Calculated properties

DFT-r2SCAN predicts that a-Cu64Ti13P23 (at.%) (remark: a learned potential made the glass; the alloy has partly unmixed; this method failed its lab check) has a κ_e + κ_ph at 300 K of 4.10 W m-1 K-1, an electron thermal conductivity at 300 K of 3.51 W m-1 K-1 and a phononic thermal conductivity k_ph at 300 K of 0.59 W m-1 K-1.
DFT-r2SCAN gives melt-quenched amorphous Zr50Mo38N12 (at.%) (remark: a learned potential made the glass; some cells are partly ordered; this method failed its lab check) a κ_e + κ_ph at 300 K of 5.29 W m-1 K-1, an electron thermal conductivity at 300 K of 4.68 W m-1 K-1 and a phononic thermal conductivity k_ph at 300 K of 0.61 W m-1 K-1.